crystal, symmetry, system, method, remark, result
Pd2Cl5F3, Cm, "-3.6% biaxial strain in the (001) plane, other dimensions held", PBE0, doubtful, calculated band gap 1.96 eV
huntite-type YSc3(BO3)4, -, -, r2SCAN, -, energy separation between the two highest valence bands 0.14 eV